- Li₂V(PO₄)F₂ (space group C2, monoclinic): r²SCAN+U unit cell volume (Z = 4) 392.8 Å³
- YPdZn (space group P6̄2m, hexagonal): GGA-PBEsol unit cell volume (9 atoms) 170.7 Å³, volume per atom 18.96 Å³
- stannite Cu₂HgSiTe₄: PET-OMAD-S (machine-learned potential) unit cell volume (Z = 2) 440.2 Å³
- Ta₃Ru₅B₂ (space group P4/mbm, tetragonal): PET-MAD-S 1.6 (machine-learned potential) unit cell volume 264.8 Å³, number of atoms in the cell 20
- TiRuNiAl (space group P4mm, tetragonal): SevenNet-l3i5 (machine-learned potential) unit cell volume (4 atoms) 54.26 Å³, volume per atom 13.56 Å³
- Fe₂(NH₃)₂O₃ (space group R32, rhombohedral): r²SCAN unit cell volume (hexagonal axes) 378.7 Å³, number of formula units Z 3, volume per atom 9.710 Å³
- wurtzite-derived Mg₂PN₃: r²SCAN unit cell volume 258.7 Å³, number of atoms in the cell 24
- Ag5Co (space group P4/mmm): GGA-PBEsol unit cell volume 93.93 Å³, number of atoms in the cell 6
- CuTiO₂ (space group Pmm2, orthorhombic): r²SCAN+U unit cell volume 378.9 Å³, number of atoms in the cell 32
- MgTi₂C (space group R3̄m, rhombohedral): PET-OMAD-S (machine-learned potential) unit cell volume (hexagonal axes, Z = 3) 179.8 Å³
- Ni₆CoMn₈O₂₃F (space group P1, triclinic): HSE unit cell volume 368.5 Å³, number of atoms in the cell 39, volume per atom 9.450 Å³
- BeHgS2 (space group I-42d): r²SCAN unit cell volume (16 atoms) 308.5 Å³, volume per atom 19.28 Å³
- hexagonal GeO₂: MACE-MPA-0 (machine-learned potential) unit cell volume 129.3 Å³, number of atoms in the cell 9
- Hf5Ru4In (space group P4/mmm): PET-OMat-S (machine-learned potential) unit cell volume (Z = 1) 181.8 Å³
- Na3AlTa2O8 (space group Pmc21): r²SCAN unit cell volume 332.1 Å³, number of formula units Z 2
- Mn2SiN3 (space group Cc): r²SCAN unit cell volume 514.6 Å³, number of atoms in the cell 48
- KCN (space group Cc, monoclinic): PET-OMAD-S (machine-learned potential) unit cell volume 269.9 Å³, number of atoms in the cell 12, volume per atom 22.49 Å³
- tetragonal BaTiO₃ (space group P4mm, tetragonal): PET-OMat-S (machine-learned potential) unit cell volume 67.65 Å³, number of atoms in the cell 5
- Ti2Ta2C3 (space group P-1): PET-MAD-S 1.6 (machine-learned potential) unit cell volume (7 atoms) 84.80 Å³
- W₃Si₂ (space group P4/mbm, tetragonal): r²SCAN unit cell volume (10 atoms) 142.8 Å³, volume per atom 14.28 Å³
- Cu₃AgO₄ (space group Pmmm, orthorhombic): GGA-PBEsol unit cell volume 91.96 Å³, number of formula units Z 1
- Al₂NP (space group P3m1, trigonal): PET-OMat-S (machine-learned potential) unit cell volume (4 atoms) 61.00 Å³
- CoAgAl2 (space group I-4m2): PET-OMat-S (machine-learned potential) unit cell volume (8 atoms) 112.7 Å³
- ZrPtAg (space group I4mm, tetragonal): r²SCAN unit cell volume 108.5 Å³, number of formula units Z 2